{"formula": "GeIn2Te4", "sg": "I-4", "xc": "DFT-PBEsol", "electron effective mass [mₑ]": 0.25}